Within r²SCAN, Ba1 Ga4 O12 Sb2 [I4/m] is found to have a distance between the nearest gallium and oxygen atoms of 1.92 Å, a distance between the nearest antimony and oxygen atoms of 1.95 Å and a distance between the nearest barium and oxygen atoms of 2.76 Å.